PdPt [I41/amd] by DFT-r2SCAN → energy above hull (E_hull) 9 meV per atom, atomization energy per atom 4.92 eV/atom, total DOS at the Fermi energy 1.14 per eV per atom, bare linear specific-heat coefficient γ_b 5.38 mJ/(mol K²), density ρ 16.56 g/cm3, energy of formation including the spin-orbit interaction -0.034 eV/atom
Sc4PdCuGa2 [R-3m] by DFT-r2SCAN → energy above hull (E_hull) 18 meV per atom, atomization energy per atom 4.36 eV/atom, total DOS at the Fermi energy 0.49 per eV per atom, bare linear specific-heat coefficient γ_b 9.20 mJ/(mol K²), density ρ 5.60 g/cm3
Au2C3N3Ti8 [P-3m1] by DFT-r2SCAN → energy above hull (E_hull) 46 meV per atom, atomization energy per atom 6.33 eV/atom, total DOS at the Fermi energy 0.22 per eV per atom, bare linear specific-heat coefficient γ_b 8.2 mJ/(mol K²), density ρ 7.59 g/cm3, energy of formation including the spin-orbit interaction -1.243 eV/atom
InNb6Sn [Pm-3] by DFT-r2SCAN → energy above hull (E_hull) 20 meV per atom, atomization energy per atom 5.67 eV/atom, total DOS at the Fermi energy 1.49 per eV per atom, bare linear specific-heat coefficient γ_b 28.00 mJ/(mol K²), density ρ 8.79 g/cm3, energy of formation including the spin-orbit interaction -0.138 eV/atom
P3PdSr2Zn2 [P63/mmc] by DFT-r2SCAN → energy above hull (E_hull) 3 meV per atom, atomization energy per atom 3.54 eV/atom, total DOS at the Fermi energy 0.14 per eV per atom, bare linear specific-heat coefficient γ_b 2.64 mJ/(mol K²), density ρ 4.97 g/cm3
FeTaZr [Imma] by DFT-r2SCAN → energy above hull (E_hull) 44 meV per atom, atomization energy per atom 6.16 eV/atom, total DOS at the Fermi energy 0.58 per eV per atom, bare linear specific-heat coefficient γ_b 4.14 mJ/(mol K²), density ρ 10.43 g/cm3, energy of formation including the spin-orbit interaction -0.065 eV/atom
Cu2In5La4 [P2/m] by DFT-r2SCAN → energy above hull (E_hull) 108 meV per atom, atomization energy per atom 3.68 eV/atom, total DOS at the Fermi energy 0.82 per eV per atom, bare linear specific-heat coefficient γ_b 21.2 mJ/(mol K²), density ρ 6.98 g/cm3
Mg6RhZn [I4/mmm] by DFT-r2SCAN → energy above hull (E_hull) 56 meV per atom, atomization energy per atom 2.33 eV/atom, total DOS at the Fermi energy 0.30 per eV per atom, bare linear specific-heat coefficient γ_b 5.60 mJ/(mol K²), density ρ 3.47 g/cm3
Ag3MgCl8 [C2/m] by r2SCAN+rVV10 → energy above hull (E_hull) 21 meV per atom, atomization energy per atom 2.79 eV/atom, total DOS at the Fermi energy 0.38 per eV per atom, bare linear specific-heat coefficient γ_b 10.8 mJ/(mol K²), density ρ 3.75 g/cm3
Fe4Ge2Zr [Pnnm] by DFT-r2SCAN → energy above hull (E_hull) 42 meV per atom, atomization energy per atom 4.85 eV/atom, total DOS at the Fermi energy 0.43 per eV per atom, bare linear specific-heat coefficient γ_b 7.00 mJ/(mol K²), density ρ 7.66 g/cm3
AlCr2 [P-3m1] by DFT-r2SCAN → energy above hull (E_hull) 8 meV per atom, atomization energy per atom 3.68 eV/atom, total DOS at the Fermi energy 0.04 per eV per atom, bare linear specific-heat coefficient γ_b 0.30 mJ/(mol K²), density ρ 5.39 g/cm3 [measured: AlCr2 (I4/mmm): density = 5.633 g/cm³ (X-ray)]
SrPdGe [P-6m2] by DFT-r2SCAN → energy above hull (E_hull) 65 meV per atom, atomization energy per atom 3.99 eV/atom, total DOS at the Fermi energy 0.71 per eV per atom, bare linear specific-heat coefficient γ_b 5.01 mJ/(mol K²), density ρ 6.09 g/cm3
Ga2RuSr2 [C2/m] by DFT-r2SCAN → energy above hull (E_hull) 60 meV per atom, atomization energy per atom 3.45 eV/atom, total DOS at the Fermi energy 0.67 per eV per atom, bare linear specific-heat coefficient γ_b 7.95 mJ/(mol K²), density ρ 5.35 g/cm3
Co2Ga2La7 [Cmmm] by DFT-r2SCAN → energy above hull (E_hull) 116 meV per atom, atomization energy per atom 4.06 eV/atom, total DOS at the Fermi energy 0.84 per eV per atom, bare linear specific-heat coefficient γ_b 21.8 mJ/(mol K²), density ρ 6.40 g/cm3
DyFeB4 [Pbam] by DFT-r2SCAN → energy above hull (E_hull) 0.0 meV per atom, total DOS at the Fermi energy 0.20 per eV per atom, bare linear specific-heat coefficient γ_b 2.82 mJ/(mol K²), density ρ 7.59 g/cm3, net magnetic moment excluding 4f moments 0.00 μB per formula unit
Ga2GeY2 [C2/m] by DFT-r2SCAN → energy above hull (E_hull) 100 meV per atom, atomization energy per atom 4.31 eV/atom, total DOS at the Fermi energy 0.43 per eV per atom, bare linear specific-heat coefficient γ_b 5.10 mJ/(mol K²), density ρ 5.91 g/cm3
CoZnZr2 [P4/mmm] by DFT-r2SCAN → energy above hull (E_hull) 18 meV per atom, atomization energy per atom 4.70 eV/atom, total DOS at the Fermi energy 0.50 per eV per atom, bare linear specific-heat coefficient γ_b 4.72 mJ/(mol K²), density ρ 7.29 g/cm3
CoY [Pnma] by DFT-r2SCAN → energy above hull (E_hull) 24 meV per atom, atomization energy per atom 4.52 eV/atom, total DOS at the Fermi energy 0.57 per eV per atom, bare linear specific-heat coefficient γ_b 2.70 mJ/(mol K²), density ρ 5.85 g/cm3
Sr2ErReO6 [Fm-3m] by DFT-r2SCAN → energy above hull (E_hull) 44 meV per atom, total DOS at the Fermi energy 0.33 per eV per atom, bare linear specific-heat coefficient γ_b 7.8 mJ/(mol K²), density ρ 7.46 g/cm3, net magnetic moment excluding 4f moments 2 μB per formula unit, energy of formation including the spin-orbit interaction -2.892 eV/atom
Ga2Ni6Y3 [Im-3m] by DFT-r2SCAN → energy above hull (E_hull) 0.0 meV per atom, atomization energy per atom 4.70 eV/atom, total DOS at the Fermi energy 0.64 per eV per atom, bare linear specific-heat coefficient γ_b 16.5 mJ/(mol K²), density ρ 7.27 g/cm3
InO5V2 [Cmcm] by r2SCAN+U → energy above hull (E_hull) 50 meV per atom, total DOS at the Fermi energy 0.20 per eV per atom, bare linear specific-heat coefficient γ_b 3.84 mJ/(mol K²), density ρ 5.08 g/cm3
Li2Th2As3O [P4/nmm] by DFT-r2SCAN → energy above hull (E_hull) 36 meV per atom, atomization energy per atom 5.06 eV/atom, total DOS at the Fermi energy 0.14 per eV per atom, bare linear specific-heat coefficient γ_b 2.64 mJ/(mol K²), density ρ 7.68 g/cm3, energy of formation including the spin-orbit interaction -1.750 eV/atom
B2Ni13Y3 [P6/mmm] by DFT-r2SCAN → energy above hull (E_hull) 2 meV per atom, atomization energy per atom 5.14 eV/atom, total DOS at the Fermi energy 0.51 per eV per atom, bare linear specific-heat coefficient γ_b 21.8 mJ/(mol K²), density ρ 7.74 g/cm3
Rh5TiZr6 [Immm] by DFT-r2SCAN → energy above hull (E_hull) 77 meV per atom, atomization energy per atom 6.18 eV/atom, total DOS at the Fermi energy 0.81 per eV per atom, bare linear specific-heat coefficient γ_b 22.8 mJ/(mol K²), density ρ 8.54 g/cm3